{"formula": "KInS₂", "sg": "R3̄m", "xc": "HSE06 hybrid DFT", "unit-cell volume (hexagonal axes) [Å³]": 287.7, "number of formula units Z": 3}
{"formula": "Ta₄Cu₃", "sg": "P6/mmm", "xc": "r2SCAN meta-GGA", "conventional cell volume (Z = 1) [Å³]": 106.0, "volume per atom [Å³]": 15.14}
{"formula": "Na3ScF6", "sg": "Fm-3m", "xc": "r2SCAN meta-GGA", "unit cell volume (Z = 4) [Å³]": 568.7, "volume per atom [Å³]": 14.22}
{"formula": "YBi₂MnO₈", "sg": "C2/m", "xc": "r2SCAN meta-GGA", "unit cell volume [Å³]": 673.4, "number of atoms in the cell": 48, "volume per atom [Å³]": 14.03}